First-principles data

crystal	space group	theory	result
C₁₈H₁₅IO	P2₁, monoclinic	r²SCAN+rVV10	occupation n_5p per I atom 5.0; iodine 5p band centre (filled states only, valence band top at zero) -0.98 eV
intermetallic CaAu₂Bi	Amm2, orthorhombic	r²SCAN	occupation n_5d per Au atom 9.8; barycentre of the filled part of the Au 5d band referenced to the Fermi energy -4.71 eV; occupation n_6s per Bi atom 1.9; barycentre of the filled part of the Bi 6s band referenced to the Fermi energy -11.07 eV; occupation n_6p per Bi atom 3.6; barycentre of the filled part of the Bi 6p band referenced to the Fermi energy -3.07 eV